monoclinic I4 Li1 Y1 (#10) by r2SCAN+D4 → conventional cell volume 227.0 Å³, number of formula units Z 1, volume per atom 37.84 Å³